Calculated properties

At the r2SCAN level, intermetallic V4Mo3W in Fmmm shows a ΔH_f of -0.1 eV/atom.

According to r2SCAN, intermetallic MgRuIn4 in I4/mcm has a maximum ρλ over the transport axes of 17.8 ×10⁻¹⁶ Ω m².